DFT results

Task: estimate the r²SCAN result for CaMg2Pt2 (space group I4/mmm).
Answer: ratio of absorption cross-section to particle volume for a small sphere suspended in water at wavelengths of 400 to 700 nm 19 μm²/μm³ and ratio of absorption cross-section to particle volume for a small sphere suspended in water at wavelengths of 700 to 1350 nm 7.6 μm²/μm³

Task: estimate the r2SCAN+rVV10 and r2SCAN result for Ag2IF·H2O (space group P2_1).
Answer: α_e 1.42, polaron binding energy for electrons 35 meV, electron effective mass including polaronic renormalisation 0.34 m_0, hole Fröhlich coupling constant 2.77, binding energy of the hole polaron 71 meV and average energy of the polar longitudinal-optic modes 24 meV